Simulation summary

crystal; space group; method; result
AuCuSn; I4/mmm; DFT (PBEsol); cell volume V (12 atoms) 212.8 Å³
Fr2Li3IBr4; Cm, no. 8; SOGGA; "cell volume 639.5 Å³; number of formula units Z 2"
intermetallic Hf3IrPdIn3; P-6, no. 174; DFT (r2SCAN); unit cell volume (Z = 1) 159.2 Å³
intermetallic TiNiAl5; Cm, no. 8; SevenNet-0 (machine-learned potential); "volume of the unit cell (Z = 2) 217.7 Å³; volume per atom 15.55 Å³"
In2PAs; R3m, no. 160; HSE03; cell volume V (hexagonal axes, 24 atoms) 652.1 Å³
CuZnAuSiTe4; I-4; HSE06+D3; "conventional cell volume 426.9 Å³; number of atoms in the cell 16"
cesium mercury aluminum telluride (CsHgAlTe3); C2/m, no. 12; r²SCAN+rVV10; "conventional cell volume 902.9 Å³; number of atoms in the cell 24; volume per atom 37.62 Å³"
sodium copper gallium oxide (NaCu4GaO4); I41/a, no. 88; DFT (r2SCAN); "unit cell volume (Z = 4) 673.2 Å³; volume per atom 16.83 Å³"